{"compound": "D1a WNi4", "system": "+3% biaxial strain in the (110) plane, other dimensions held", "method": "DFT (PBEsol)", "N(E) within ~0.2 eV of E_F [states/eV per atom]": 1.017, "elastic strain energy [meV/atom]": 34.25, "average in-plane stress (σ_xx + σ_yy)/2 (tensile > 0) [GPa]": 15.22}